First-principles data

Formula, Space group, System, Theory, Initial-state component of the XPS chemical shift [eV]
NbVO4, "I4_1md, no. 109", "Nb 3d core level, reference: niobium, in space group 229", r2SCAN, 2.99